Nb6IrNi (Pm-3)
functional: MACE-MPA-0 (machine-learned potential)
cell volume: 135.1 Å³
number of atoms in the cell: 8

LaMg₂Ni (Cmcm, No. 63)
functional: r2SCAN+rVV10
cell volume (Z = 4): 353.0 Å³

SrMn3InAl7Te16 (P1)
functional: HSE06
cell volume: 941.6 Å³
number of formula units Z: 1

Fe5Co2 (R-3m)
functional: r²SCAN
cell volume (hexagonal axes): 241.5 Å³
number of formula units Z: 3

Mo₅Sn (P2/m, No. 10)
functional: PBEsol
cell volume: 96.00 Å³
number of atoms in the cell: 6

Heusler Rh₂CuSn
functional: SCAN
cell volume: 231.2 Å³
number of atoms in the cell: 16

Y₂₇GeN₂₆ (Fm3̄m, No. 225)
functional: HSE06
cell volume: 3218 Å³
number of formula units Z: 4
volume per atom: 14.90 Å³

SnTiSSe₃ (P3m1, No. 156)
functional: BEEF-vdW
cell volume (6 atoms): 156.2 Å³

Ca₃S₂Te (P3̄m1, No. 164)
functional: PET-OMat-S (machine-learned potential)
cell volume (6 atoms): 157.5 Å³
volume per atom: 26.24 Å³

Pt5Ti2Al7 (Cmmm)
functional: PBEsol
cell volume: 410.2 Å³
number of formula units Z: 2
volume per atom: 14.65 Å³

beta-PbO₂ (P4₂/mnm, No. 136)
functional: r2SCAN+rVV10
cell volume: 85.03 Å³
number of atoms in the cell: 6

MgSnF₆ (Fm3̄m, No. 225)
functional: r²SCAN
cell volume: 487.4 Å³
number of atoms in the cell: 32

ordered Zr₀.₅Hf₀.₅N (P6̄m2, No. 187)
functional: TPSS
cell volume (4 atoms): 47.44 Å³

RuAgCo (Pmm2, No. 25)
functional: PET-OMat-S (machine-learned potential)
cell volume (Z = 2): 85.62 Å³

Ge₂ZrTiO₈ (Cmm2, No. 35)
functional: HSE06
cell volume: 249.2 Å³
number of formula units Z: 2

Sr3V2O8 (R-3m)
functional: r²SCAN
cell volume (hexagonal axes): 548.3 Å³
number of atoms in the cell: 39

Al₄Ir₃RhCo₂ (Amm2, No. 38)
functional: MACE-MPA-0 (machine-learned potential)
cell volume: 259.5 Å³
number of atoms in the cell: 20

CaCu4P2 (R-3m)
functional: r²SCAN
cell volume (hexagonal axes): 309.0 Å³
number of formula units Z: 3
volume per atom: 14.72 Å³

Zn₂Ga₃AlO₈ (R3̄m, No. 166)
functional: PBEsol
cell volume (hexagonal axes): 427.3 Å³
number of formula units Z: 3

Zr3PbO (Cmcm)
functional: SevenNet-0 (machine-learned potential)
cell volume: 375.2 Å³
number of formula units Z: 4

CsYCdSe₃ (Cmcm, No. 63)
functional: PBEsol
cell volume: 731.8 Å³
number of atoms in the cell: 24

Zr₂Mo₂C₃Si (P6₃mc, No. 186)
functional: PBEsol
cell volume (16 atoms): 201.5 Å³

ordered In₀.₅Ga₀.₅Se (P3m1, No. 156)
functional: SevenNet-0+D3(BJ) (machine-learned potential)
cell volume (8 atoms): 217.6 Å³
volume per atom: 27.20 Å³

SiO2 (C2221)
functional: PBE
cell volume (Z = 8): 377.2 Å³

Ca₅Mo₄O₁₆(AsO₄) (I4₁/a, No. 88)
functional: r2SCAN+U
cell volume: 1540 Å³
number of atoms in the cell: 120

Co₇Pt (Fm3̄m, No. 225)
functional: r²SCAN
cell volume: 369.3 Å³
number of atoms in the cell: 32
volume per atom: 11.54 Å³

ScAu₂Zn (Fm3̄m, No. 225)
functional: HSE06
cell volume (Z = 4): 281.4 Å³

Ba2PbSbO6 (R-3)
functional: r2SCAN+rVV10
cell volume (hexagonal axes, Z = 3): 459.6 Å³

B2 TiRu (Pm-3m)
functional: LDA
cell volume (2 atoms): 27.56 Å³
volume per atom: 13.78 Å³

CsSrAl7Ge (P4mm)
functional: PET-OMat-S (machine-learned potential)
cell volume: 236.2 Å³
number of atoms in the cell: 10
volume per atom: 23.62 Å³

ordered ZnS₀.₈Se₀.₂ (I4̄m2, No. 119)
functional: PBEsol
cell volume (20 atoms): 396.8 Å³

Al3BN4 (P-43m)
functional: HSE06
cell volume (Z = 1): 73.23 Å³
volume per atom: 9.154 Å³